Computed values

compound & space group & method & remark & result \\
\hline
HfHg & P4/mmm & r2SCAN+rVV10 & - & largest local moment 0.35 Bohr magnetons; saturation magnetization 0.16 T; magnitude of the spin polarization at the Fermi level 27 %; min(E$_{non}$-FM) − E$_{FM}$ 5 meV per magnetic atom \\
NdCu3Ru4O12 & Im-3 & r²SCAN & 4f moments left out & largest local moment 0.83 Bohr magnetons; saturation magnetization 0.23 T; magnitude of the spin polarization at the Fermi level 100 % \\